Computed values

compound  theory  Seebeck coefficient at zero doping and T = 300 K [μV K⁻¹]  Seebeck coefficient at zero doping and T = 600 K [μV K⁻¹]  Seebeck coefficient at zero doping and T = 900 K [μV K⁻¹]
rock-salt LaBi  HSE06+SOC  -10  -18  -21